DFT results

r²SCAN+rVV10 run on NiSi₂(111)/Ru₇B₃(0001) finished: work of separation = 4.67 J m-2, minimum interfacial distance = 2.40 Å, work function difference (film minus the substrate) = -0.167 eV